r2SCAN+rVV10 run on LiUBr4 [C2/m] finished: electron effective mass = 1.30 m_e
DFT (r2SCAN) run on Ca6InSi2 [Immm] finished: magnetic moment = 0.17 μB/atom